ZnTiN2 in Pna21, (010) surface, ending in ZnTiN2 over ZnTiN2, pattern: 2 of 2 that end so, from the bulk band edges | hybrid DFT (HSE06) | conduction band minimum below the vacuum level 1.72 eV
monoclinic ZrO$_{2}$ in P2$_{1}$/c, substitutional Mg on the Zr site neighboring substitutional Nb on the Zr site | PBE0 (remark: the host may rearrange around Mg_Zr–Nb_Zr(+1)) | ε(+1/-1) − E$_{v}$ 1.53 eV
strontium orthotitanate (001) on top of KLaO$_{2}$(10-14) | r²SCAN+rVV10 with HSE06 band edges | hole barrier from the film into the substrate 0.0279 eV | electron barrier from the substrate into the film -1.57 eV
tetragonal BaLaNiO$_{4}$ in I4mm | PBEsol+DMFT | largest persistent d-electron local moment in the paramagnet 0.558 μB | largest equal-time local magnetic moment of any d shell 1.368 μB | quasiparticle mass enhancement 2.460